{"formula": "PbHgO2", "sg": "Pnma", "xc": "r2SCAN+rVV10, averaged at 300 K", "mean hole mass [mₑ]": 1.83}
{"formula": "NiAs-type barium oxide", "xc": "r2SCAN, averaged at 300 K", "mean hole mass [mₑ]": 1.22}
{"formula": "monoclinic Hg2 O4 U1", "sg": "P2/m", "xc": "r2SCAN+rVV10, averaged at 300 K", "mean hole mass [mₑ]": 1.06}
{"formula": "Rb2Pt3Te4", "sg": "Fmmm", "xc": "r2SCAN+rVV10, averaged at 300 K", "mean hole mass [mₑ]": 0.53}
{"formula": "orthorhombic lithium monoarsenide", "sg": "P2₁2₁2₁", "xc": "r2SCAN, averaged at 300 K", "mean hole mass [mₑ]": 0.72}
{"formula": "orthorhombic S4 Sn1 Sr3", "sg": "Fmm2", "xc": "r2SCAN, averaged at 300 K", "mean hole mass [mₑ]": 0.33}
{"formula": "orthorhombic Be1 Cd1 O2", "sg": "Pna2₁", "xc": "r2SCAN+rVV10, averaged at 300 K", "mean hole mass [mₑ]": 1.94}
{"formula": "tetragonal zinc cyanamide", "sg": "I4̄2d", "xc": "r2SCAN+D4, averaged at 300 K", "mean hole mass [mₑ]": 2.17}
{"formula": "NaHf2N3", "sg": "I4/mmm", "xc": "r2SCAN, averaged at 300 K", "mean hole mass [mₑ]": 0.656}
{"formula": "rhombohedral Ba1 Pb1 S2", "sg": "R3̄m", "xc": "r2SCAN+rVV10, averaged at 300 K", "mean hole mass [mₑ]": 0.70}
{"formula": "Cs2BiGaBr6", "sg": "Fm-3m", "xc": "r2SCAN+rVV10, averaged at 300 K", "mean hole mass [mₑ]": 0.07}
{"formula": "beta-tin monosulfide", "sg": "Cmcm", "experimental value": "SnS (orthorhombic, Pnma): hole mass 0.95 m_e (density-of-states)", "xc": "r2SCAN, averaged at 300 K", "mean hole mass [mₑ]": 0.11}
{"formula": "monoclinic Br4 Nb1 O1 Tl1", "sg": "C2", "xc": "r2SCAN+rVV10, averaged at 300 K", "mean hole mass [mₑ]": 0.69}
{"formula": "rhombohedral Mn1 Mo1 N2", "sg": "R3m", "xc": "r2SCAN, averaged at 300 K", "mean hole mass [mₑ]": 1.22}
{"formula": "trigonal O6 Te1 Y2", "sg": "P321", "xc": "a calculation of effective masses (r2SCAN on HSE06's structure, without spin-orbit coupling)", "mean hole mass [mₑ]": 7.44, "density-of-states mass of the electrons [mₑ]": 0.80, "electron mass in the lightest direction [mₑ]": 0.75, "electron mass in the heaviest direction [mₑ]": 1.01, "electrons' distance to the next band at their edge [eV]": 0.17, "density-of-states mass of the holes [mₑ]": 7.77}
{"formula": "trigonal Br1 In3 Se3", "sg": "P3m1", "xc": "r2SCAN+rVV10, averaged at 300 K", "mean hole mass [mₑ]": 0.90}